Calculations on Fe₄InAlB₄ (Cmmm) with r²SCAN (remark: not the ground state) yield a total spin moment of 6.00 μB per formula unit.

Calculations on FePd₂Cu (P4/mmm) with GGA-PBEsol (remark: other calculations of this phase find no net moment) yield a total spin moment of 3.5 μB per formula unit.

Calculations on pyrophanite (MnTiO₃) (R3̄) with MS2 yield a total spin moment of 0.00 μB per formula unit.

With r²SCAN+rVV10, we obtain for Li3IrPd4Cd4In4 (P-43m) a total spin moment of 0.00 μB per formula unit.

With HSE, we obtain for SrW₂O₆ (Pnma) a total spin moment of 1.00 μB per formula unit.

With HSE, we obtain for Ag2CdGeSeS3 (Cm) a total spin moment of 0.00 μB per formula unit.

Calculations on IrZn₂Sb (P6₃cm) with r²SCAN+rVV10 yield a total spin moment of 0.00 μB per formula unit.

With GGA-PBEsol, we obtain for Ba₂HfRuO₆ (Fm3̄m) a total spin moment of 2.0 μB per formula unit.

Calculations on Nb₄GaC₂ (Cmcm) with r²SCAN yield a total spin moment of 0.00 μB per formula unit.

Calculations on Ce2SbTe (P4/mmm) with r²SCAN+rVV10 (remark: the magnetic order is undecided) yield a total spin moment of 0.00 μB per formula unit.

Calculations on Pd2HfGa (Fm-3m) with vdW-DF3-opt2 yield a total spin moment of 0.00 μB per formula unit.

With r²SCAN+rVV10, we obtain for CoTe (F4̄3m) a total spin moment of 0.00 μB per formula unit.